Calculated properties

* rhombohedral Y2SiTe (space group R-3m), (10-14)-oriented surface: the study of adsorption in HSE06+D4 (starting from r2SCAN+rVV10's structures) energy of adsorption of sulfur from D4-corrected HSE06 -2.11 eV